DFT results

[r²SCAN] AgSc(TeO3)2 (#147): unit cell volume (Z = 1) = 176.0 Å³
[r2SCAN+rVV10] Ga4N2PSb (#8): cell volume (Z = 2) = 276.4 Å³
[AM05] rock-salt yttrium monoarsenide: cell volume (8 atoms) = 191.2 Å³
[PBE+U] Na3VP2O8 (#15): conventional cell volume (Z = 4) = 663.0 Å³
[r2SCAN+SOC] GaSb (P4/nmm) (remark: doubtful: it relaxed to a cell whose proportions differ from the given one's by over 8%): unit-cell volume = 107.1 Å³, number of formula units Z = 2
[AM05] Cr3Si (Pm-3n): cell volume = 88.71 Å³, number of formula units Z = 2, volume per atom = 11.09 Å³
[PET-OMat-S (machine-learned potential)] Ca2Ag3In (Cm): volume of the unit cell (12 atoms) = 296.1 Å³, volume per atom = 24.67 Å³
[SevenNet-l3i5 (machine-learned potential)] Y2Sc3InN6 (#156): unit cell volume = 154.4 Å³, number of atoms in the cell = 12
[r²SCAN] Hf6BeBi2 (#189): volume of the conventional unit cell = 191.1 Å³, number of formula units Z = 1
[r²SCAN] SrCa3Rh6Mg2 (#160): cell volume (hexagonal axes) = 680.3 Å³, number of formula units Z = 3, volume per atom = 18.90 Å³
[GGA-PBEsol] Ru2PtNi (P-6m2): unit cell volume (Z = 1) = 52.63 Å³, volume per atom = 13.16 Å³
[SCAN+rVV10] Sc3Al2AgSe8 (#160): cell volume (hexagonal axes, Z = 3) = 989.7 Å³